Computed values

At the r2SCAN level, GeSi35C36 in P3m1, trigonal shows a unit cell volume of 748.8 Å³, a number of formula units Z of 1 and a volume per atom of 10.40 Å³. According to r2SCAN, CsScSe2 in R-3m, rhombohedral has a unit cell volume (hexagonal axes, 12 atoms) of 352.7 Å³. According to B3LYP, TaPt3 in P2_1/m, monoclinic has a unit cell volume of 259.2 Å³ and a number of atoms in the cell of 16. According to r2SCAN+rVV10, ThAs in Fm-3m has a unit cell volume of 215.2 Å³ and a number of atoms in the cell of 8. According to PBEsol, Zr3P in Pnma has a unit cell volume (Z = 4) of 307.4 Å³. According to r2SCAN, MnP-type RuP has a unit cell volume of 107.8 Å³ and a number of atoms in the cell of 8. At the PET-MAD-S 1.6 (machine-learned potential) level, Ga2TeSe4 in I4/m shows a unit cell volume (14 atoms) of 376.1 Å³ and a volume per atom of 26.87 Å³. At the PET-OMat-S (machine-learned potential) level, FeCoPtAu5 in Pmm2, orthorhombic shows a unit cell volume of 129.6 Å³ and a number of atoms in the cell of 8. According to LAK, Mo2CP in P63/mmc has a unit cell volume (Z = 2) of 103.9 Å³. According to PBEsol, TaSnSi8C10 in R3m has a unit cell volume (hexagonal axes) of 673.7 Å³, a number of atoms in the cell of 60 and a volume per atom of 11.23 Å³. According to LDA, HgSbOSe in C2, monoclinic has a unit cell volume (16 atoms) of 320.5 Å³. At the r2SCAN level, CdIn2SnO6 in P-6m2 shows a unit cell volume of 137.6 Å³ and a number of atoms in the cell of 10. At the HSE06 level, SrGeCl6 in Fm-3m, cubic shows a unit cell volume (32 atoms) of 1113 Å³. According to r2SCAN, Mg2SnZn2Te5 in Imm2, orthorhombic has a unit cell volume (20 atoms) of 673.8 Å³. At the r2SCAN+rVV10 level, KSrSn in P63/mmc shows a unit cell volume (Z = 2) of 220.4 Å³. At the rMS-RPBEl level, GaNi2Al in Fm-3m, cubic shows a unit cell volume of 191.7 Å³ and a number of formula units Z of 4. According to r2SCAN+rVV10, GaSnO2 in P6_3/mmc, hexagonal has a unit cell volume (Z = 2) of 102.3 Å³ and a volume per atom of 12.79 Å³. According to PBEsol, AgCuPdSn in Pm has a unit cell volume of 127.2 Å³ and a number of formula units Z of 2. At the r2SCAN level, KNaAg2Te2 in P-3m1, trigonal shows a unit cell volume of 171.6 Å³ and a number of formula units Z of 1. According to r2SCAN, LuY4Co4Al3 in Pmc2_1, orthorhombic has a unit cell volume of 464.9 Å³ and a number of atoms in the cell of 24. At the rev-vdW-DF2 level, Sn2HfSiO6 in R3 shows a unit cell volume (hexagonal axes, Z = 3) of 464.7 Å³. At the r2SCAN level, Ta8Mo in I4/mmm, tetragonal shows a unit cell volume of 319.1 Å³ and a number of atoms in the cell of 18. At the r2SCAN+rVV10 level, InSnNb2S4 in P-3m1, trigonal shows a unit cell volume of 325.8 Å³ and a number of formula units Z of 2. At the optB86b-vdW level, brannerite-type MgV2O6 in C2/m, monoclinic shows a unit cell volume of 200.7 Å³ and a number of formula units Z of 2.